First-principles data

HfInGa2 (space group #119) by r²SCAN -> cell volume V (Z = 12) 922.6 Å³
cadmium(II) telluride by PET-OMAD-S (machine-learned potential) -> cell volume V 274.2 Å³, number of atoms in the cell 8